According to r²SCAN, the neutral N interstitial in trigonal Sr2Cu3Al6 (P31m) (supercell of 33 atoms) has a mean density of states in a window of roughly ±0.4 eV centred on E_F of 0.396 states/eV per atom.
At the r2SCAN with HSE06 band edges level, interstitial N in cubic ordered In0.25Ga0.75N (P-43m) (remark: further charges may be stable) shows a 0–0 transition energy for electron capture starting from charge state +2 of 1.44 eV, a reorganization energy for electron capture by the q = +2 defect of 0.46 eV, an emission peak energy for radiative electron capture in charge state +2 of 0.98 eV and a PL FWHM (300 K, electron capture, initial charge +2) of 0.64 eV.
At the r2SCAN+rVV10 level, monoclinic Li2SrBr4 (C2/m) shows an energy above the hull (EAH) of 53 meV/atom, a crystal binding energy relative to isolated atoms of 3.57 eV/atom and a density ρ of 3.36 g/cm^3.
At the r²SCAN level, Mo2Ga2C (P63/mmc) shows a percent expansion of the a axis for 1% volume expansion of 0.40 and a percentage lattice strain Δc/c at 1% volume dilatation of 0.21.
According to r2SCAN+rVV10, trigonal MgSb4Se7 (P-3m1) has an elastic shear modulus of 22.4 GPa, an E of 56.1 GPa, a Poisson's ratio of 0.25, a density ρ of 5.63 g/cm^3, a bulk modulus of 34.4 GPa and a universal anisotropic index of 1.1.
At the r²SCAN level, monoclinic Pt7Ag4 (Cm) shows a ħω_p of 4.18 eV, a root-mean-square Fermi velocity of 3.50 ×10⁵ m/s, a λ × ρ_0 of 11.8 ×10⁻¹⁶ Ω m², a minimum unscreened plasma frequency of 2.84 eV, a largest principal plasma frequency of 5.79 eV and an electrical resistivity times electron mean free path (ρ·λ) for transport along the best axis of 6.62 ×10⁻¹⁶ Ω m².
According to r2SCAN+rVV10, triclinic ZnC6H2O4N2·2H2O (P-1) has a root-mean-square displacement of zinc atoms along a at 298 K of 0.125 Å, a b-axis RMS displacement of Zn at 298 K of 0.118 Å, a root-mean-square displacement of zinc along the c axis at 298 K of 0.089 Å, a root-mean-square displacement of carbon atoms along a at 298 K of 0.113 Å, a b-axis RMS displacement of C at 298 K of 0.105 Å and a root-mean-square displacement of carbon along the c axis at 298 K of 0.093 Å.
At the HSE06+SOC level, electron carriers in trigonal Bi2Sn2Te5 (P-3m1) shows a thermopower at 900 K for a doping level of 1e+18 cm⁻³ of 90 uV/K, a thermopower at 900 K for a doping level of 1e+19 cm⁻³ of 81 uV/K and a thermopower at 900 K for a doping level of 1e+20 cm⁻³ of -12 uV/K.
At the HSE level, rhombohedral ordered Ba0.25Ca0.75Br2 (R-3m) shows a calculated band gap E_g of 5.5 eV.
At the r2SCAN+rVV10 level, P-4m2 AlInP2(100) [zincblende (110)] on Fm-3m MgO(100) shows a separation work of 0.579 J/m^2, a shortest interatomic distance across the interface of 1.89 Å and a dipole potential step across the interface of 2.45 eV.
At the r²SCAN level, tetragonal Zr2Sb (I4/mmm) shows a mean density of states in a window of roughly ±0.4 eV centred on E_F of 0.642 states/eV per atom.
At the r²SCAN level, monoclinic Sc4V2Sn3C3 (C2/c) shows an E_form of -0.7 eV/atom.
At the r²SCAN level, orthorhombic BaPd5Bi3 (Cmcm) shows an electronic density of states at the Fermi level N(E_F) of 0.43 per eV per atom.
According to r2SCAN+rVV10, Co2Se2ICl (Pmm2) has an absolute value of eQV_zz/h at the chlorine nucleus of 24.6 MHz and a position of the highest-frequency peak in the chlorine NQR spectrum of 12.6 MHz.
At the r²SCAN level, Pd4CuZn3 (I4/mmm) shows a real part of the dielectric constant at a wavelength of 633 nm of -6.8 and an imaginary dielectric function ε_2(633 nm) of 14.
According to r²SCAN, cubic TiCoRhSn (F-43m) has a C11 of 237 GPa, a C12 of 153 GPa and a C44 of 103 GPa.
According to r²SCAN, Fe–Si–B glass (83 at.% Fe, 7 at.% Si and 10 at.% B) (remark: a learned potential made the glass) has a specific heat capacity in the harmonic approximation at 500 K of 0.481 J/g·K and a specific heat capacity in the harmonic approximation at 600 K of 0.488 J/g·K.
At the r2SCAN shifted to the HSE06 gap level, orthorhombic SrWON2 (Pmc21) shows a calculated blueshift of the absorption onset from the bandgap of 1.01 eV, a direct-transition absorption onset at α = 10 × 10⁴ cm⁻¹ of 2.54 eV, an α_dir(589 nm) of 0.31 per μm and a η_max of an ideal 0.5 μm thick solar cell (direct transitions only) of 9.2 %.
According to r²SCAN, SrAgCu2F8 (I-4) has a calculated band gap E_g of the nonmetallic spin channel of 1.92 eV.
At the DFT-LDA level, orthorhombic TiTaAl2 (Cmmm) shows an E_form of -0.3 eV/atom.
According to HSE, the (01-11) surface plane of trigonal Ba3SrTa2O9 (P-3m1) (top layer BaO, then Ba, from the bulk band edges) has an E_vac − E_VBM of 4.5 eV.
According to r2SCAN+SOC, triclinic C14H28MnN2O12S2 (P-1) has a spin magnetisation of 0.11 T.
At the r²SCAN level, Rb7N12Se (R-3) shows a ħω_p of 0.88 eV, a root-mean-square Fermi velocity of 1.25 ×10⁵ m/s, a λ × ρ_0 of 86.2 ×10⁻¹⁶ Ω m², a minimum unscreened plasma frequency of 0.81 eV, a largest principal plasma frequency of 0.92 eV and an electrical resistivity times electron mean free path (ρ·λ) for transport along the best axis of 78.6 ×10⁻¹⁶ Ω m².
According to r2SCAN+U on a learned potential's paths, vacancy-mediated Mg self-diffusion in triclinic Mg3Ti9O20 (P1) (ion charge: 2, path: the easiest that leads in all three directions) has a 3D migration barrier of 3.99 eV.
At the r2SCAN+rVV10 level, hexagonal FrCeS2 (P63/mmc) shows a volume of 32 Å3/atom.
According to r²SCAN, a hole trapped by its own lattice distortion in full-Heusler Fe2TiSi (remark: no self-trapped carrier was found) has a polaron self-trapping energy of 0.00 eV.
At the HSE level, rhombohedral ZnSn3Sb4 (R3m) shows a bandgap calculated with spin–orbit coupling (SOC) of 0.00 eV.
According to r2SCAN+SOC, electron carriers in cubic Dy3InC (Pm-3m) (remark: The undoped crystal's own electrons and holes change the coefficient by 10 μV/K or more up to 10²⁰ per cm³ at 300 K, up to 10²⁰ at 600 K and up to 10²¹ at 900 K, and the second set's often at heavier doping and lower temperature too. Those values hang on the overlap, and on giving electrons and holes the same relaxation time. r2SCAN can close a real gap. In the DFT code and without spin-orbit coupling, HSE06 gives these bands no gap) has a thermopower at 900 K for a doping level of 1e+18 cm⁻³ of -25 uV/K, a thermopower at 900 K for a doping level of 1e+19 cm⁻³ of -27 uV/K, a thermopower at 900 K for a doping level of 1e+20 cm⁻³ of -44 uV/K and a thermopower at 900 K for a doping level of 1e+21 cm⁻³ of -91 uV/K.
According to r2SCAN+rVV10, rhombohedral LaAu3Te3 (R-3) has an EFG tensor eigenvalue V_zz for La of 2.16 ×10²¹ V/m², an asymmetry parameter of the electric field gradient at La of 0.00, an absolute value of eQV_zz/h at the lanthanum nucleus of 10.7 MHz, a position of the highest-frequency peak in the lanthanum NQR spectrum of 2.30 MHz, an EFG tensor eigenvalue V_zz for Te of -30.2 ×10²¹ V/m² and an asymmetry parameter of the electric field gradient at Te of 0.43.
At the r²SCAN level, tetragonal Ba2In4GaSn3 (P-4m2) shows an intensity reflection coefficient at 450 nm of 62 %, an intensity reflection coefficient at 550 nm of 61 %, an intensity reflection coefficient at 633 nm of 58 % and an intensity reflection coefficient at 650 nm of 58 %.
At the r2SCAN+rVV10 level, monoclinic AgSn2As3 (Cc) shows an elastic shear modulus of 23 GPa and an E of 60 GPa.
At the r²SCAN level, Zr4PtAl (I422) shows an absolute value of eQV_zz/h at the aluminum nucleus of 5.87 MHz and a position of the highest-frequency peak in the aluminum NQR spectrum of 1.76 MHz.